Simulation summary

- Zn2GaO2N in P63mc: r²SCAN ε∞ (r2SCAN) 4.68
- tetragonal InAgGeSe4 in I-4: r²SCAN ε∞ (r2SCAN) 7.64
- Mg3ZnS4 in P-43m: r²SCAN ε∞ (r2SCAN) 4.13
- orthorhombic GaBO3 (gallium orthoborate) in Cmcm: r²SCAN ε∞ (r2SCAN) 3.38
- orthorhombic ZrY2O5 in Pnma: r²SCAN ε∞ (r2SCAN) 4.67
- orthorhombic Y2SeO6 in P212121: r²SCAN ε∞ (r2SCAN) 3.90
- orthorhombic Zn3Te2S in Cmc21: r²SCAN ε∞ (r2SCAN) 7.03